First-principles data

crystal; space group; theory; unscreened free-carrier plasma energy ħω_p [eV]; lowest bare plasma energy over all polarisations [eV]; lowest bulk plasmon energy [eV]; plasmonic quality factor −ε_1/ε_2 at 633 nm; α_s (opaque sample) [%]; luminous transmittance of a 10 nm thick film [%]
Mg14AlSb; P-6m2; DFT (r2SCAN); 4.72; 4.47; 11.74; 1.7; 16; 18